formula & symmetry & case & theory & remark & result \\
\hline
barium bismuth oxide Ba$_7$Bi$_3$O$_2$ & I4/mmm & - & r2SCAN, with independent particles & - & film's extinction coefficient k at 365 nm 1.75; film's refractive index n at 365 nm 2.67 \\
Hf4C2Sb & Cmcm & - & r²SCAN & - & states at the Fermi level per eV per atom of its element (Hf 5d) 0.39; states at the Fermi level per eV per atom of its element (C 2p) 0.056; states at the Fermi level per eV per atom of its element (Sb 5s) 0.004; states at the Fermi level per eV per atom of its element (Sb 5p) 0.040 \\
C$_{30}$H$_{24}$CoN$_8$O$_{10}$ & P-1 & - & r2SCAN+rVV10 & - & elastic constant (C24) 24.5 GPa; elastic constant (C25) -16.0 GPa; elastic constant (C26) -10.3 GPa; elastic constant (C34) 13.8 GPa; elastic constant (C35) -18.8 GPa; elastic constant (C36) -16.3 GPa \\
Y6IrS5 & C2/m & - & r²SCAN & - & interband ε2 (0.5 eV) 43; interband ε2 (0.75 eV) 27; interband ε2 (1 eV) 19; interband ε2 (1.25 eV) 14; interband ε2 (1.5 eV) 14; interband ε2 (2 eV) 8.8 \\
FeV(PO4)2F2 & P-1 & - & r2SCAN+U and HSE06 & - & static dielectric constant 19 \\
CaSi$_2$O$_5$ & P-1 & native Si interstitial & r2SCAN with HSE06 band edges & - & zero phonon line (electron capture at charge +3) 3.71 eV; relaxation energy (electron capture at charge +3) 1.87 eV; mean phonon energy (electron capture at charge +3) 67 meV; lower bound on the Huang Rhys factor (electron capture at charge +3) 28.0; classical barrier to nonradiative capture (electron capture at charge +3) 0.45 eV; emission peak if radiative (electron capture at charge +3) 1.84 eV \\
YF$_3$ (010) [Pnma]/RuO$_2$ (100) [P4$_2$/mnm] & - & - & r2SCAN+rVV10 & this method missed its lab check & electronic permittivity of the film along the normal 2.59 \\
GaGe$_{14}$Sb & F-43m & - & r²SCAN & - & density 5.31 g/cm³; energy above competing phases 45 meV/atom; cohesive energy 3.71 eV/atom; states at Fermi level 0.01 per eV per atom \\